Calculated properties

Task: estimate the r2SCANh result for EuKGeS4 [P21].
Answer: total spin moment 6.00 μB/formula unit

Task: estimate the r²SCAN result for AgMnAsO4 [P-1].
Answer: magnetic moment per formula unit 0.00 μB

Task: estimate the LDA result for VTi3N4 [Pm-3m].
Answer: magnetic moment per formula unit 0.00 μB

Q: What does r2SCAN+rVV10 give for AgIn5S8 [R-3m]?
A: The magnetic moment per formula unit is 0.00 μB.

Q: What does r2SCAN+rVV10 give for Ta9S2 [I4/mmm]?
A: The magnetic moment is 0.00 μB per formula unit.

Task: estimate the LDA result for Co6BSnPb [F-43m] (remark: another spin order may be lower).
Answer: magnetic moment 3.03 μB/formula unit

Q: What does GGA-PBEsol give for VHf3C2Si2 [P3m1]?
A: The magnetic moment is 0.36 μB per formula unit.

Q: What does r²SCAN give for AgPd2F5 [C2/m]?
A: The net magnetic moment per formula unit is 0.00 μB.

Task: estimate the r²SCAN result for Co3Mn2Sb2 [R3m].
Answer: net moment per formula unit 9.05 μB

Q: What does r²SCAN give for Ni2LuB2C [I4/mmm]?
A: The net moment per formula unit is 0.00 μB.

Q: What does r2SCAN+rVV10 give for Hg2Mg8K47I63 [Pmm2]?
A: The magnetic moment per formula unit is 0.00 μB.

Q: What does BLYP give for PtFe [P4/mmm]?
A: The total magnetic moment is 2.93 μB/formula unit.

Q: What does GGA-PBEsol give for NiNbC [P4/mmm] (remark: the magnetic order is undecided)?
A: The magnetic moment per formula unit is 0.00 μB.

Task: estimate the PBE+U result for EuAu4As4P2 [C2/c] (remark: another spin order may be lower).
Answer: net magnetic moment 7.11 μB/formula unit

Task: estimate the r²SCAN result for Ga3Mn5Ge2 [Cmcm].
Answer: magnetic moment 0.00 μB/formula unit

Q: What does PBE0 give for Sc4Ba3O9 [R-3m]?
A: The magnetic moment per formula unit is 0.00 μB.

Q: What does r²SCAN give for ThCr2Si2-type Co2ScSi2?
A: The total spin moment is 0.00 μB per formula unit.

Q: What does r²SCAN give for ZrScLaBaO6 [P21]?
A: The magnetic moment is 0.00 μB/formula unit.

Task: estimate the r2SCAN+rVV10 result for BeCd3Te4 [P-43m].
Answer: total spin moment 0.00 μB per formula unit

Q: What does r²SCAN give for TlCsH [R-3m]?
A: The net moment is 0.00 μB per formula unit.

Q: What does r2SCAN0 give for Mg2GeO4 [Cmc21]?
A: The magnetic moment is 0.00 μB per formula unit.

Task: estimate the HSE06+D3 result for Bi4Se3 [R-3m].
Answer: magnetic moment per formula unit 0.00 μB

Task: estimate the r2SCAN+rVV10 result for GaNaK2P2 [Ibam].
Answer: net magnetic moment 0.00 μB per formula unit

Task: estimate the r2SCAN+rVV10 result for Cu2O3 [R-3c].
Answer: magnetic moment per formula unit 0.00 μB